Within r2SCAN+rVV10, FrInO (Cmce) is found to have a unit-cell volume (Z = 8) of 665.5 Å³ and a volume per atom of 27.73 Å³. Within r2SCAN+rVV10, GeSiS3 (Pc) is found to have a unit-cell volume of 486.6 Å³, a number of atoms in the cell of 20 and a volume per atom of 24.33 Å³. Within SCAN, ZrCuSi (P-6m2) is found to have a unit-cell volume (3 atoms) of 47.50 Å³. Y8Co4PdSi4H3I7 (Cm) was studied in DFT (r2SCAN), where its unit-cell volume equals 1358 Å³, its number of formula units Z equals 2 and its volume per atom equals 25.14 Å³.